Task: estimate the HSE06 result for Cs3CuCl5 [Ibam].
Answer: calculated band gap E<sub>g</sub> 2.3 eV

Task: estimate the r²SCAN result for Ag4(SeO4)I2 [Pna21].
Answer: calculated band gap E<sub>g</sub> 1.3 eV

Q: What does HSE06 give for Ge2BiSbTe5 [P1]?
A: The calculated band gap E<sub>g</sub> is 0.3 eV.

Task: estimate the HSEsol result for Pt<sub>5</sub>InP [P4/mmm].
Answer: calculated band gap E<sub>g</sub> 0.0 eV

Task: estimate the HSE06 result for LiBaIrF<sub>6</sub> [P-31c].
Answer: calculated band gap E<sub>g</sub> 4.7 eV

Q: What does r²SCAN give for Cr<sub>2</sub>Co<sub>5</sub>Ni [I4/mmm]?
A: The calculated band gap E<sub>g</sub> is 0.0 eV.

Task: estimate the r²SCAN result for Mg<sub>2</sub>Ir<sub>2</sub>Al [P4/mbm].
Answer: calculated band gap E<sub>g</sub> 0.0 eV

Q: What does r²SCAN+rVV10 give for AcCuSb<sub>2</sub> [P4/nmm]?
A: The calculated band gap E<sub>g</sub> is 0.0 eV.

Q: What does r²SCAN give for Ba<sub>7</sub>SrBi<sub>4</sub>Al<sub>4</sub>O<sub>24</sub> [P-43m]?
A: The calculated band gap E<sub>g</sub> is 0.3 eV.

Task: estimate the r²SCAN result for Fe<sub>5</sub>Ir<sub>4</sub> [I4/mmm] (strained +3.6% in shear between [110] and [001]) (remark: not the ground state).
Answer: calculated band gap E<sub>g</sub> 0.0 eV

Q: What does HSE06 give for the (110) facet of potassium hexabromoosmate(IV) [C2/m] (17.6-Å-thick slab)?
A: The calculated band gap E<sub>g</sub> is 1.4 eV.

Task: estimate the r²SCAN+rVV10 result for Ba<sub>3</sub>Mn<sub>2</sub>O<sub>3</sub>S<sub>4</sub> [P6<sub>3</sub>].
Answer: calculated band gap E<sub>g</sub> 0.0 eV

Task: estimate the HSE06 result for Mn<sub>2</sub>HgS<sub>2</sub>Te [I-4m2] (remark: not the ground state; doubtful).
Answer: calculated band gap E<sub>g</sub> 0.7 eV

Task: estimate the HISS result for Ga<sub>4</sub>C<sub>3</sub> [R-3m] (-1.6% isotropic strain within the (0001) plane).
Answer: calculated band gap E<sub>g</sub> 1.4 eV

Q: What does HSE06 give for a random alloy of Ag0.25Cu1.75ZnSiS4 [Pc]?
A: The calculated band gap E<sub>g</sub> is 3.0 eV.

Q: What does PBEsol+D3 give for Al<sub>2</sub>PSb [P-4m2] (-1% isotropic strain within the (110) plane)?
A: The calculated band gap E<sub>g</sub> is 0.5 eV.

Q: What does r²SCAN give for MgPt5P [P4/mmm]?
A: The calculated band gap E<sub>g</sub> is 0.0 eV.

Task: estimate the r²SCAN result for Ca<sub>3</sub>LaRh<sub>8</sub> [R3m].
Answer: calculated band gap E<sub>g</sub> 0.0 eV

In experiments on Cs2Hg3S4 (Ibam), the band gap is 2.81 eV (direct).
Task: estimate the PBE0 result for Cs<sub>2</sub>Hg<sub>3</sub>S<sub>4</sub> [Ibam].
Answer: calculated band gap E<sub>g</sub> 3.5 eV

Task: estimate the HSE06 result for BiTiNbO<sub>6</sub> [P-31c].
Answer: calculated band gap E<sub>g</sub> 2.8 eV

Q: What does MS-B86bl give for Ge<sub>2</sub>STe<sub>3</sub> [Cm] (+1.6% biaxial strain parallel to (001), zero out-of-plane strain) (remark: doubtful: a control may not isolate what it is meant to, or may not be quite as described)?
A: The calculated band gap E<sub>g</sub> is 0.4 eV.

Q: What does r²SCAN give for Pd<sub>2</sub>Pt<sub>4</sub>Cu<sub>3</sub> [P3m1]?
A: The calculated band gap E<sub>g</sub> is 0.0 eV.

Q: What does DSH+SOC give for lead orthogermanate [P1]?
A: The calculated band gap E<sub>g</sub> is 3.0 eV.

Q: What does HSE06+D3(BJ) give for carbon disulphide [Pbcn] (under 6 GPa)?
A: The calculated band gap E<sub>g</sub> is 2.4 eV.